DFT results

Ca2In3Zn in Cm, monoclinic by SevenNet-0 (machine-learned potential) → min. optical phonon freq. at Γ (imag. as negative) 49.90 cm⁻¹
ordered Cd0.5Hg0.5S in R3m, rhombohedral by MACE-MPA-0 (machine-learned potential) (remark: without LO-TO splitting) → highest-frequency Γ mode without LO–TO splitting 271 cm⁻¹